Computed values

rutile GeO<sub>2</sub> / r2SCAN / net moment 0.0 μB per atom
MgGeZn<sub>2</sub>O<sub>4</sub> (space group No. 25) / LDA / volume 13 Å³ per atom
Ni<sub>6</sub>SbAs (space group No. 123), 121Sb Mössbauer spectrum / r2SCAN / isomer shift against InSb (Sb) 2.91 mm/s / quadrupole coupling (Sb) -0.46 mm/s / field gradient Vzz (Sb) 1.06 ×10²¹ V/m² / field gradient's asymmetry (Sb) 0.00
Sn<sub>4</sub>AgCo<sub>2</sub> (space group No. 166) / PBEsol / energy of formation -0.1 eV per atom
Cd<sub>2</sub>GeAs<sub>4</sub> (space group No. 62) / r2SCAN / electron Frohlich coupling 0.186 / electron polaron binding 3.0 meV / electron polaron mass 0.14 m_e / hole Frohlich coupling 0.376 / hole polaron binding 6.2 meV / hole polaron mass 0.55 m_e
Ir<sub>3</sub>Y<sub>2</sub>Ge<sub>5</sub> (space group No. 72) / r2SCAN / resistivity times mean free path along worst axis 33.1 ×10⁻¹⁶ Ω m²
P-4m2 InGaSb<sub>2</sub>(100) [zincblende (110)]/Imma Zn<sub>2</sub>SnO<sub>4</sub>(100) [spinel (110)] junction / r2SCAN+rVV10 with HSE06 band edges / valence offset (film less substrate) 2.40 eV / conduction offset (film less substrate) -0.31 eV
GaIr<sub>2</sub>Ti<sub>3</sub> (space group No. 123) / r2SCAN / permittivity at 633 nm (ε1) 17 / permittivity at 633 nm (ε2) 26
C<sub>13</sub>H<sub>12</sub>N<sub>4</sub>O<sub>3</sub>S (space group No. 11) / r2SCAN+rVV10 / field gradient Vzz (S) 16.5 ×10²¹ V/m² / field gradient's asymmetry (S) 0.55 / quadrupole coupling size (S) 27.7 MHz / highest NQR line (S) 14.5 MHz
AlZn<sub>3</sub>Ba<sub>3</sub> (space group No. 63) / r2SCAN / interband ε2 (3 eV) 7.5 / interband ε2 (5 eV) 4.0
MgZn<sub>2</sub>Br<sub>6</sub>·6H<sub>2</sub>O (space group No. 71) / r2SCAN+rVV10 / gap slope with pressure 20.2 meV/GPa / theoretical gap slope with log volume -0.37 eV / theoretical least direct gap slope with log volume -0.37 eV / hydrostatic bulk modulus 18.5 GPa
Ba<sub>2</sub>YC<sub>2</sub>O<sub>6</sub>F<sub>3</sub> (space group No. 60), oxygen vacancy defect, on the 8d position, fractional coordinates 0.2, 0.12, 0.86 / DD-RSH-CAM (remark: further charges may be stable) / transition level above valence band (+2/+1) 4.35 eV / transition level below conduction band (+2/+1) 5.78 eV / transition level above valence band (+1/0) 4.93 eV / transition level below conduction band (+1/0) 5.20 eV / transition level above valence band (0/-1) 8.46 eV / transition level below conduction band (0/-1) 1.67 eV
V5Cu (space group P4/mmm) / r2SCAN+rVV10 / volume 13 Å³ per atom
NaAg3C4N4S4 (space group P1) / HSE06 / theoretical smallest direct gap 3.971 eV
Sn<sub>4</sub>SeBr<sub>6</sub> (space group No. 8) / r2SCAN+rVV10 / nearest neighbours (Sn–Se) 2.68 Å / nearest neighbours (Sn–Br) 2.78 Å
Pd<sub>2</sub>Ba<sub>6</sub>I<sub>3</sub>Cl (space group No. 12) / r2SCAN+rVV10 / energy above hull 19 meV/atom / cohesive energy 3.71 eV/atom / density 5.12 g/cm³ / formation energy with spin-orbit coupling -1.373 eV/atom
AlGaRu<sub>2</sub>Ge (space group No. 63) / r2SCAN-L / volume 14 Å³ per atom
ZnPdYb (space group No. 62) / r2SCAN / field gradient Vzz (Pd) 6.50 ×10²¹ V/m² / field gradient's asymmetry (Pd) 0.79 / quadrupole coupling size (Pd) 104 MHz / highest NQR line (Pd) 28.4 MHz / field gradient Vzz (Zn) -2.25 ×10²¹ V/m² / field gradient's asymmetry (Zn) 0.89
TaK<sub>7</sub>As<sub>4</sub> (space group No. 31) / r2SCAN+rVV10 / band centre from the valence band top (filled shells, As 4p) -1.09 eV
VUSe<sub>3</sub> (space group No. 62) / r2SCAN / other spins edge below the valence band top 0.53 eV / other spins edge above the conduction band bottom 0.86 eV
K<sub>6</sub>H<sub>2</sub>ICl<sub>3</sub> (space group No. 12) / r2SCAN+rVV10 / electron mass (along b) 0.71 m_e / electron mass (at 7° from the normal to the ab plane) 0.73 m_e / electron mass (at 7° from a) 1.5 m_e
SrGeTeO<sub>6</sub> (space group No. 149) / r2SCAN / bulk modulus 112 GPa
PdNiHf<sub>2</sub> (space group No. 12) / r2SCAN / field gradient Vzz (Ni) 4.81 ×10²¹ V/m² / field gradient's asymmetry (Ni) 0.73 / quadrupole coupling size (Ni) 18.8 MHz / highest NQR line (Ni) 10.2 MHz / field gradient Vzz (Pd) -8.44 ×10²¹ V/m² / field gradient's asymmetry (Pd) 0.74
SnHg<sub>3</sub>S<sub>4</sub> (space group No. 221) / LDA / lowest optical phonon at the zone centre (negative if imaginary) 27.59 cm⁻¹